Simulation summary

Task: estimate the OFR2 result for Ag1 Cl4 Cu2 (I-4).
Answer: cell volume V (14 atoms) 308.8 Å³ and volume per atom 22.06 Å³